Task: estimate the r2SCAN result for LaMnCoSi2 in I-4m2.
Answer: formation energy relative to the convex hull 27 meV per atom, cohesion energy 4.86 eV/atom, density of states at the Fermi level 0.17 per eV per atom, bare Sommerfeld coefficient 2.00 mJ/(mol K²) and theoretical density 5.96 g/cm3

Q: What does r2SCAN give for ScPt2Au in P4/mmm?
A: The formation energy relative to the convex hull is 6 meV per atom, the cohesion energy is 5.69 eV/atom, the density of states at the Fermi level is 0.08 per eV per atom, the bare Sommerfeld coefficient is 0.72 mJ/(mol K²), the theoretical density is 16.09 g/cm3 and the formation energy E_f calculated with spin–orbit coupling (SOC) is -0.971 eV/atom.

Task: estimate the PBEsol result for Be2SSe in I-42d.
Answer: wavenumber of the lowest-lying optical phonon at the Brillouin zone centre (negative if imaginary) 156.8 cm⁻¹, mean clamped-ion dielectric constant 5.798, mean coefficient of linear thermal expansion at T = 300 K 6.155 ppm/K, macroscopic Grüneisen parameter at 300 K 0.800, C_p at 300 K 75.88 J/(mol K) and S(298.15 K) 73.76 J/(mol K)

Q: What does r2SCAN give for tetragonal CaPdAuGe in P4/nmm, No. 129?
A: The formation energy relative to the convex hull is 66 meV per atom, the cohesion energy is 4.05 eV/atom, the density of states at the Fermi level is 0.45 per eV per atom, the bare Sommerfeld coefficient is 4.24 mJ/(mol K²), the theoretical density is 8.59 g/cm3 and the formation energy E_f calculated with spin–orbit coupling (SOC) is -0.675 eV/atom.

Q: What does r²SCAN+rVV10 give for monoclinic RbIn₂UBr₈ in P2/m, No. 10?
A: The formation energy relative to the convex hull is 144 meV per atom, the cohesion energy is 3.26 eV/atom, the density of states at the Fermi level is 0.35 per eV per atom, the bare Sommerfeld coefficient is 9.8 mJ/(mol K²), the theoretical density is 4.45 g/cm3 and the formation energy E_f calculated with spin–orbit coupling (SOC) is -1.257 eV/atom.

Q: What does r2SCAN give for monoclinic Sr₄Ca₃Pd₂ in C2/m, No. 12?
A: The formation energy relative to the convex hull is 41 meV per atom, the cohesion energy is 2.72 eV/atom, the density of states at the Fermi level is 0.54 per eV per atom, the bare Sommerfeld coefficient is 11.52 mJ/(mol K²) and the theoretical density is 3.29 g/cm3.

Task: estimate the r2SCAN result for orthorhombic V₃Ru₇ in Immm, No. 71.
Answer: formation energy relative to the convex hull 110 meV per atom, cohesion energy 5.93 eV/atom, density of states at the Fermi level 0.85 per eV per atom, bare Sommerfeld coefficient 20.1 mJ/(mol K²) and theoretical density 10.62 g/cm3

Task: estimate the PBEsol+DMFT result for orthorhombic Zr₄TiTaN₆ in Amm2, No. 38 ((100)-plane biaxial strain: -2%).
Answer: electronic specific-heat coefficient γ 10.44 mJ/(mol K²)

Q: What does PBEsol+DMFT give for tetragonal ZrPtCoZn in I4̄m2, No. 119?
A: The electronic specific-heat coefficient γ is 24.920 mJ/(mol K²).

Q: What does PBEsol+DMFT give for tetragonal CoGa₂ in P4/mmm, No. 123?
A: The electronic specific-heat coefficient γ is 4.704 mJ/(mol K²).

Q: What does PBEsol+DMFT give for Pd2NiSn in P4/mmm?
A: The electronic specific-heat coefficient γ is 6.068 mJ/(mol K²).

Q: What does r2SCAN give for hexagonal BaMgGa₄ in P6/mmm, No. 191?
A: The formation energy relative to the convex hull is 56 meV per atom, the cohesion energy is 2.90 eV/atom, the density of states at the Fermi level is 0.52 per eV per atom, the bare Sommerfeld coefficient is 7.38 mJ/(mol K²) and the theoretical density is 5.33 g/cm3.

Q: What does r2SCAN give for orthorhombic CrGa₂Sb₂ in Ibam, No. 72?
A: The formation energy relative to the convex hull is 117 meV per atom, the cohesion energy is 2.93 eV/atom, the density of states at the Fermi level is 0.10 per eV per atom, the bare Sommerfeld coefficient is 1.15 mJ/(mol K²), the theoretical density is 6.96 g/cm3 and the formation energy E_f calculated with spin–orbit coupling (SOC) is -0.077 eV/atom.

Q: What does r²SCAN+rVV10 give for amorphous Sb50Ga12Te38 (remark: a learned potential made the glass)?
A: The vibrational contribution to the entropy at 300 K is 5.74 k_B per atom and the vibrational zero-point energy is 19.0 meV per atom.

Q: What does r²SCAN, harmonic give for orthorhombic YSiH in Cmcm, No. 63?
A: The band-edge frequency ratio f_upper/f_lower of the first phononic bandgap calculated with r2SCAN (1 if no gap exists) is 1.04, the phonon zero-point energy computed with the r2SCAN functional is 83.7 meV per atom and the lattice vibrational entropy (r2SCAN, T = 298 K) is 57.0 J/(mol K).

Q: What does r2SCAN give for tetragonal Mo₂Fe₅AlB₂ in P4/mbm, No. 127?
A: The formation energy relative to the convex hull is 190 meV per atom, the cohesion energy is 5.17 eV/atom, the density of states at the Fermi level is 0.41 per eV per atom, the bare Sommerfeld coefficient is 9.6 mJ/(mol K²) and the theoretical density is 8.16 g/cm3.

Q: What does r2SCAN give for NdRuGe in P4/nmm?
A: The formation energy relative to the convex hull is 0.0 meV per atom, the density of states at the Fermi level is 0.79 per eV per atom, the bare Sommerfeld coefficient is 5.58 mJ/(mol K²) and the theoretical density is 8.31 g/cm3.

Q: What does r2SCAN give for orthorhombic Sr₂Rh₅Si₄ in Fmmm, No. 69?
A: The formation energy relative to the convex hull is 49 meV per atom, the cohesion energy is 5.42 eV/atom, the density of states at the Fermi level is 0.47 per eV per atom, the bare Sommerfeld coefficient is 12.2 mJ/(mol K²) and the theoretical density is 6.79 g/cm3.

Q: What does r2SCAN give for Zn2Ga4Al in R-3m?
A: The formation energy relative to the convex hull is 131 meV per atom, the cohesion energy is 2.43 eV/atom, the density of states at the Fermi level is 0.37 per eV per atom, the bare Sommerfeld coefficient is 6.09 mJ/(mol K²) and the theoretical density is 6.11 g/cm3.

Task: estimate the r2SCAN result for monoclinic MoAs₂S in C2/m, No. 12.
Answer: formation energy relative to the convex hull 62 meV per atom, cohesion energy 3.99 eV/atom, density of states at the Fermi level 0.18 per eV per atom, bare Sommerfeld coefficient 1.72 mJ/(mol K²) and theoretical density 5.73 g/cm3

Q: What does r2SCAN give for orthorhombic Zr₆Cu₅Zn in Immm, No. 71?
A: The formation energy relative to the convex hull is 49 meV per atom, the cohesion energy is 4.73 eV/atom, the density of states at the Fermi level is 0.53 per eV per atom, the bare Sommerfeld coefficient is 14.9 mJ/(mol K²) and the theoretical density is 7.33 g/cm3.

Q: What does PBEsol+DMFT give for W3VSe8 in P-6m2 (-1.6% biaxial strain in the (10-10) plane)?
A: The electronic specific-heat coefficient γ is 13.88 mJ/(mol K²).

Q: What does PBEsol+DMFT give for the (110) surface plane of tetragonal PtNi₄ in I4/m, No. 87 (4.0 Å thin film)?
A: The electronic specific-heat coefficient γ is 134.55 mJ/(mol K²).

Q: What does r2SCAN give for orthorhombic SrCrN₃ in Cmcm, No. 63?
A: The formation energy relative to the convex hull is 123 meV per atom, the cohesion energy is 4.64 eV/atom, the density of states at the Fermi level is 0.08 per eV per atom, the bare Sommerfeld coefficient is 0.95 mJ/(mol K²) and the theoretical density is 4.33 g/cm3.